Simulation summary

- Ti10Ga3Sb3 [P-62m]: r2SCAN+rVV10 magnetic moment 0.00 μB per formula unit
- K2GeTeO6 [P-31c]: r2SCAN+rVV10 magnetic moment 0.00 μB per formula unit
- Co2CuPtNi3 [P-1]: DFT-r2SCAN (remark: another spin order may be lower) magnetic moment 6.36 μB/formula unit
- NpIrPtGaSi [Cmme]: DFT-r2SCAN total spin moment per formula unit 0.00 μB
- FeCoPdNi [Pmmm]: revTPSS (remark: another spin order may be lower) magnetic moment per formula unit 5.64 μB
- LuCr2Si2 [I4/mmm]: DFT-HSE06 total magnetic moment 0.00 μB per formula unit
- silver metagermanate [P212121]: DFT-r2SCAN total magnetic moment 0.00 μB/formula unit
- rubidium perchlorate [Cmcm]: rev-vdW-DF2 net magnetic moment 0.00 μB/formula unit